We ran r2SCAN on the (10-1) face of monoclinic Cu2(PO4)F in C2/c (O termination above O and Cu) and found that its m_loc of the uppermost Cu sites is 0.64 Bohr magnetons.

We ran r2SCAN+U on the (101) face of tetragonal MgV2O4 in I41/a (a half layer of V termination above Mg) and found that its m_loc of the uppermost V sites is 1.88 Bohr magnetons.

We ran r2SCAN on the (100) surface of Fe7Sn8 in P2/m (ending in half a plane of Fe over Sn) and found that its m_loc of the uppermost Fe sites is 2.92 Bohr magnetons.

When the (100) face of monoclinic MnC2O4·2H2O in C2/c (H termination above O) is calculated with r2SCAN+U+rVV10, the m_loc of the uppermost Mn sites is 4.28 Bohr magnetons.